DFT results

At the r2SCAN level, SrCaLaBiO6 (Pc) (remark: signs depend on the cell's orientation) shows a Pockels coefficient (r62) of -1.72 pm/V, a Pockels coefficient (r53) of -0.81 pm/V, a Pockels coefficient (r33) of -0.70 pm/V and a Pockels coefficient (r21) of -0.61 pm/V.

According to r²SCAN with spin–orbit coupling, TiCoNi (P-3m1, no. 164) has a spin magnetisation of 0.36 T.

According to r2SCAN, RhZn2Ge2 (C2/m, no. 12) has an absorption of a small sphere in water (400 to 700 nm) of 12 μm²/μm³ and an absorption of a small sphere in water (700 to 1350 nm) of 3.4 μm²/μm³.

According to HSE06, the complex formed by carbon replacing silicon and the oxygen self-interstitial (C_Si–O_i) in alpha-quartz SiO2 (remark: the host may rearrange around C_Si–O_i(+2)) has a binding energy (positive if they attract) (C_Si(+1) + O_i(+1) → C_Si–O_i(+2)) of 1.54 eV.

According to PET-OMAD-S (machine-learned potential), In2AlGaAs2Sb2 (Pm) (+1.5% biaxial strain in the (001) plane) has a lowest optical phonon at the zone centre (negative if imaginary) of 41.97 cm⁻¹.

At the r2SCAN level, Ce2ZrTiN5 (Cmc21) shows an electrons per atom (filled shells, Ti 3d) of 2.2, a band centre from the Fermi level (filled shells, Ti 3d) of -3.68 eV, an electrons per atom (filled shells, N 2p) of 4.0 and a band centre from the Fermi level (filled shells, N 2p) of -3.24 eV.

At the r²SCAN+rVV10 shifted to the HSE06 gap level, SrCuPuSe3 (Cmcm, no. 63) shows a refractive index at long wavelengths of 2.70, an electronic permittivity of 7.32, a refractive index at 589 nm of 2.69, a birefringence at long wavelengths of 0.187, a birefringence at 589 nm of 0.535 and an onset of direct absorption at 1 per μm of 1.48 eV.

At the HSE06 level, KBaScCl6 (P-31c, no. 163) shows a calculated least direct gap of 5.63 eV and a calculated band gap with spin-orbit coupling of 5.60 eV.

According to r2SCAN, Ca3Ga2Si3O12 (Ia-3d, no. 230) has a bulk over shear modulus of 1.75, a longitudinal sound speed of 8.35 km/s, a transverse sound speed of 4.76 km/s, a mean sound speed of 5.29 km/s, a Debye temperature of 713 K and a minimum lattice thermal conductivity of 2.0 W/(m K).

At the r2SCAN level, Sc5Ni2Sb (I4/mcm, no. 140) shows a magnetisation of 0.027 T and a spin polarisation at Fermi level of 19 %.

According to r2SCAN, Fe4SnP12 (Im-3, no. 204) has a states at the Fermi level of 0.18 per eV per atom.

According to r²SCAN+rVV10 with HSE06 band edges, monolayer Mg(OH)2 stacked on monolayer In2Se3-oct (remark: unreliable, as it has next to no gap; this method failed a lab check: barrier for holes) has a hole barrier from the lower sheet into the upper of -0.132 eV.

At the PBEsol level, Ca6ZrSe8 (Fm-3m, no. 225) shows a lowest optical phonon at the zone centre (negative if imaginary) of 73.20 cm⁻¹, a mean electronic relative permittivity of 6.223, a long-wavelength refractive index (mean over directions) of 2.495 and a birefringence (extraordinary less ordinary index) of 0.000.

According to r2SCAN, a neutral vacancy on the boron sublattice (V_B) in LaAl3(BO3)4 (R32, no. 155) (site 9e at 0.44 0 0.5, B-rich) has a unrelaxed formation energy of 11.42 eV and a change of net moment of 1 μB.

According to r²SCAN+rVV10, Sc2TeSe2 (Immm, no. 71) (at 300 K) has a lattice thermal conductivity of 6.5 W/(m K), an isotopically pure lattice thermal conductivity of 6.6 W/(m K), a lattice thermal conductivity in 100 nm grains of 4.0 W/(m K), a lattice thermal diffusivity of 4.4 mm²/s, an isochoric heat capacity of 1.48 MJ/(m³ K) and a heat capacity weighted anharmonic linewidth percent of frequency of 1.9.

According to r²SCAN with HSE06 band edges, nitrogen on the fluorine site (N_F) in Ba2BN2F (Pnma, no. 62) (in the growth that favours it most) has a formation energy with Fermi level in mid gap of 2.50 eV.